Calculated properties

Crystal & Space group & Method & Result \\
\hline
LiNbCl$_{3}$ & P6$_{3}$/mmc, hexagonal & revPBE & unit cell volume 293.3 Å³; number of atoms in the cell 10 \\
chalcopyrite CuInS2 & I-42d & PET-OMAD-S (machine-learned potential) & unit-cell volume 332.3 Å³; number of formula units Z 4 \\
Gd3ScMo6O24 & P1 & DFT (r2SCAN) & unit-cell volume (34 atoms) 455.9 Å³ \\
ScBeCH & P3m1, trigonal & DFT (r2SCAN) & cell volume 31.88 Å³; number of atoms in the cell 4 \\
zeta-dimanganese nitride & - & PET-OMat-S (machine-learned potential) & volume of the conventional unit cell 117.4 Å³; number of atoms in the cell 12 \\
Sc$_{4}$SiSe$_{3}$ & Cmmm, orthorhombic & DFT (r2SCAN) & volume of the conventional unit cell (Z = 2) 328.3 Å³ \\
Ir$_{3}$Sn & Pm$\bar{3}$m, cubic & DFT-PBE & cell volume V 63.24 Å³; number of atoms in the cell 4 \\
CsRbBr$_{2}$F$_{2}$ & Cmcm, orthorhombic & DFT (r2SCAN) & conventional cell volume (24 atoms) 695.1 Å³ \\
CaLa$_{5}$PtCu & Amm2, orthorhombic & DFT (r2SCAN) & conventional cell volume 516.8 Å³; number of formula units Z 2 \\
NiGe(BO$_{3}$)$_{2}$ & R$\bar{3}$, rhombohedral & r2SCAN+U & unit cell volume (hexagonal axes, 30 atoms) 257.4 Å³; volume per atom 8.580 Å³ \\
AgGa5Se4S4 & P-42m & DFT (r2SCAN) & volume of the unit cell 329.0 Å³; number of atoms in the cell 14 \\
In3Al2P2As3 & R3m & hybrid DFT (HSE06) & unit cell volume (hexagonal axes) 752.0 Å³; number of atoms in the cell 30 \\
Co$_{2}$B$_{6}$O$_{9}$F$_{3}$(NO$_{3}$) & P3, trigonal & r2SCAN+U+rVV10 & volume of the conventional unit cell (Z = 1) 237.4 Å³ \\
HfRhGa & P-62m & DFT (r2SCAN) & cell volume V 148.6 Å³; number of formula units Z 3; volume per atom 16.51 Å³ \\
Hf$_{2}$Nb$_{3}$Te$_{4}$ & Cm, monoclinic & DFT (r2SCAN) & unit-cell volume 416.0 Å³; number of formula units Z 2 \\
titanium diboride (TiB$_{2}$) & I4$_{1}$/amd, tetragonal & DFT (r2SCAN) & volume of the unit cell (12 atoms) 101.4 Å³ \\